DFT results

HSE06 predicts that Ca₂BiF in Cmcm has a unit-cell volume (16 atoms) of 407.0 Å³.